Computed values

osmium ditelluride (OsTe<sub>2</sub>) (#205) by r2SCAN meta-GGA → average phonon wavenumber 158 cm^-1, Debye temperature Θ<sub>D</sub> based on the mean phonon frequency ⟨ω⟩ 303 K, largest gap in the phonon spectrum 0 cm^-1, energy of zero-point lattice vibrations 29.4 meV per atom, specific heat at constant volume at 298 K 0.160 J/g·K
TaTiCAs (#186) by r2SCAN meta-GGA → unscreened free-electron (Drude) plasma energy 2.79 eV, lowest bulk plasmon energy 21.62 eV, percentage of solar radiation absorbed by an opaque slab 46 %, VLT (10 nm film) 27 %, hyperbolic window width 0.00 eV, ⟨ε<sub>2</sub>^inter⟩ (800–2500 nm) 40
LiAcNI (R3m) by r2SCAN+rVV10 → EFG tensor eigenvalue V<sub>zz</sub> for N -0.018 ×10²¹ V/m², EFG asymmetry parameter η at the N site 0.00, absolute value of eQV_zz/h at the nitrogen nucleus 0.0090 MHz, highest nuclear quadrupole resonance frequency of nitrogen 0.0068 MHz, EFG tensor eigenvalue V<sub>zz</sub> for I 9.20 ×10²¹ V/m², EFG asymmetry parameter η at the I site 0.00
HfNAt (Pmmn), sheet, 2 layers by rVV10 → cleaving energy 0.4 J/m^2
RhTbSr<sub>3</sub>O<sub>6</sub> (#167) by r2SCAN meta-GGA → high-frequency relative permittivity 4.46, ε<sub>0</sub> − ε<sub>∞</sub> 9.02, index of refraction 2.11, birefringence 0.195, optical reflectivity at photon energies below E<sub>g</sub> 0.128, clamped-ion polarisability 20.1 Å³ per formula unit
SrO<sub>3</sub> (#41) by r2SCAN meta-GGA → formation enthalpy -1.6 eV per atom
Pm-3m LaPd3(110) on I4/mmm Bi2O2Se(103) by r2SCAN+rVV10 → minimum interfacial distance 2.29 Å, interface dipole barrier -0.30 eV
gadolinium pyrosilicate (Gd<sub>2</sub>Si<sub>2</sub>O<sub>7</sub>) (#12) by r2SCAN meta-GGA → min. optical phonon freq. (Γ point) 75 cm^-1
uranium oxytribromide (UOBr<sub>3</sub>) (#136) by r2SCAN+rVV10 → root-mean-square displacement of U along one axis at 0 K 0.033 Å, root-mean-square displacement of O along one axis at 0 K 0.070 Å, root-mean-square displacement of Br along one axis at 0 K 0.056 Å
Cu(HSeO3)2·2H2O (P21/c) by r2SCAN+rVV10 → electron effective mass along c 20 m₀
AlNi<sub>2</sub>Hf<sub>2</sub>Sb (#122), n-type carriers by HSE06 + spin-orbit coupling → maximum PF/τ at 300 K 12 ×10¹⁰ W/(m K² s), maximum PF/τ at 600 K 32 ×10¹⁰ W/(m K² s), maximum PF/τ at 900 K 55 ×10¹⁰ W/(m K² s)
Fm-3m DyH<sub>2</sub>(111) on top of C2/c YNbO<sub>4</sub>(22-1) by r2SCAN+rVV10 → minimum interfacial distance 2.09 Å, interface dipole barrier -0.62 eV
W<sub>2</sub>ThSiC (#63) by r2SCAN meta-GGA → bulk modulus K 210 GPa
Sc<sub>4</sub>GeTe<sub>3</sub> (#65) by r2SCAN meta-GGA → second-order elastic constant C<sub>11</sub> 121 GPa, second-order elastic constant C<sub>12</sub> 28.6 GPa, second-order elastic constant C<sub>13</sub> 57.7 GPa, second-order elastic constant C<sub>22</sub> 149 GPa, second-order elastic constant C<sub>23</sub> 26.4 GPa, second-order elastic constant C<sub>33</sub> 126 GPa
Sn<sub>4</sub>Al<sub>3</sub>MgBa<sub>2</sub> (#115) by r2SCAN meta-GGA (remark: metallic, and in good metals electrons carry most of the heat) → B/G 2.01, speed of longitudinal sound waves 3.88 km/s, transverse acoustic velocity 2.12 km/s, Debye velocity 2.37 km/s, Debye temp. 232 K, minimum lattice thermal conductivity κ<sub>min</sub> 0.49 W/m·K
disilicon dinitride oxide (Si<sub>2</sub>ON<sub>2</sub>) (#36), In atom occupying a Si lattice site, in the growth that favours it most by r2SCAN with HSE06 band edges (remark: further charges may be stable) → E<sub>form</sub> (E<sub>F</sub> at midgap) 2.77 eV
CuYSrSe<sub>3</sub> (#63) by r2SCAN meta-GGA → static k value 15
Zn<sub>3</sub>GdN<sub>3</sub> (#194) by r2SCAN meta-GGA → electron density-of-states effective mass 0.16 m₀, electron effective density of states (Nc) at 300 K 1.7e+18 cm⁻³, E(next same-spin CB) − E(lowest CB) 0.65 eV, hole effective mass m<sub>p</sub>* 0.88 m₀, hole density-of-states effective mass 1.6 m₀, 300 K effective density of valence-band states N<sub>V</sub> 4.8e+19 cm⁻³
Al<sub>4</sub>CuRhY<sub>2</sub> (#38) by r2SCAN meta-GGA → modulus of elasticity in shear 57.5 GPa, Young modulus 143 GPa, Poisson's ratio 0.25, theoretical density 5.07 g/cc, bulk modulus 92.1 GPa, elastic anisotropy index Aᵁ 0.59
IrLaYSr<sub>2</sub> (#123) by AM05 → calculated energy band gap 0.0 eV
In<sub>9</sub>Au<sub>4</sub>Y<sub>11</sub> (#65) by r2SCAN meta-GGA → net μ<sub>spin</sub> (SOC) 0.53 μB per formula unit
PtSr<sub>2</sub> (#58) by r2SCAN meta-GGA → D(E<sub>F</sub>) 0.26 per eV per atom
HfNI on BiITe by r2SCAN+rVV10 → interlayer binding energy per unit area 13.0 meV/Å², d<sub>int</sub> 3.79 Å, interfacial dipole step ΔV -0.0704 eV
thortveitite-type scandium disilicate, n-type carriers by r2SCAN + spin-orbit coupling → Seebeck coefficient at 300 K and a carrier concentration of 1e+18 cm⁻³ -587 μV/K, Seebeck coefficient at 300 K and a carrier concentration of 1e+19 cm⁻³ -389 μV/K, Seebeck coefficient at 300 K and a carrier concentration of 1e+20 cm⁻³ -201 μV/K, Seebeck coefficient at 300 K and a carrier concentration of 1e+21 cm⁻³ -64 μV/K
Cmcm Pd<sub>3</sub>S(001) on top of R-3m PtTe(0001) by r2SCAN+rVV10 → separation work 1.44 J/m^2, minimum interfacial distance 2.49 Å, work function difference (film minus the substrate) -0.295 eV
C<sub>9</sub>H<sub>10</sub>AgNO<sub>2</sub> (#4), (012) surface plane, top layer H (out of CNH<sub>3</sub>), then CH<sub>2</sub> (out of Ag<sub>2</sub>C<sub>3</sub>H<sub>2</sub>), half a layer of C, 2 C, CH<sub>3</sub> (out of CH<sub>4</sub>), CH, 2 H (out of CH<sub>2</sub>), O, 2 H, CNH<sub>2</sub> (out of CNH<sub>3</sub>) and CH and, on the other side, top layer H (out of CNH<sub>3</sub>), then H, C (out of CH<sub>2</sub>), C, 2 H, H (out of CH<sub>4</sub>), C, OH, ONH, half a layer of C, Ag<sub>2</sub>C<sub>2</sub> (out of Ag<sub>2</sub>C<sub>3</sub>H<sub>2</sub>), C<sub>2</sub>O, CH, CNH<sub>2</sub> (out of CNH<sub>3</sub>) and 2 H by r2SCAN+rVV10 → surface energy γ̄ (mean of top and bottom surfaces) 0.17 J/m^2, average of the principal surface stresses (mean of both faces, tension positive) 0.0 N/m
α-Si3N4 (P31c), Nb on Si's site, site 6c at 0.08 0.51 0 by DD-RSH-CAM → emission bandwidth at 300 K for electron capture by a center of charge +1 0.69 eV
ZrCa<sub>2</sub>O<sub>4</sub> (#55) by HSE06, with r2SCAN's spin-orbit correction → calculated bandgap of the photodiode absorber 5.47 eV
Rh<sub>3</sub>RuSc<sub>4</sub> (#47) by r2SCAN meta-GGA → optical dielectric constant (real part, 633 nm) -5.6, imaginary part of the dielectric function at 633 nm 11
a-Ge<sub>30</sub>As<sub>12</sub>Te<sub>33.6</sub>Se<sub>24.4</sub> (at.%) by r2SCAN+D3 (remark: a learned potential made the glass) → energy of formation (E<sub>form</sub>) -0.014 eV per atom
C<sub>30</sub>H<sub>40</sub>S<sub>2</sub> (#2) by r2SCAN+rVV10 → energy above the convex hull 72 meV per atom, cohesive energy E<sub>c</sub> 4.70 eV per atom, theoretical density 1.27 g/cc
Sc4GeTe4 (C2/m), at 600 K by r2SCAN+rVV10 → lattice contribution to the thermal conductivity 2.6 W/m·K, monoisotopic lattice thermal conductivity 2.6 W/m·K, lattice thermal conductivity at a grain size of 100 nm 1.8 W/m·K, lattice thermal diffusivity α<sub>L</sub> 1.7 mm²/s, volumetric specific heat at constant volume 1.54 MJ/(m³ K), C<sub>v</sub>-weighted anharmonic phonon linewidth as % of frequency 2.5